First-principles data

| Compound | Space group | Method | Average Cu-site bond length (12 nearest neighbors) [angstrom] |
|---|---|---|---|
| Co2Cu3Ni3 | Pm | r2SCAN | 2.497 |